| Crystal | Space group | Functional | Result |
|---|---|---|---|
| TlPF6 | No. 166 | DFT-LDA | volume of the unit cell (hexagonal axes) 313.2 Å³; number of atoms in the cell 24 |
| WMoS2Se2 | Pm | r2SCAN+D3(BJ) | cell volume V (12 atoms) 231.5 Å³ |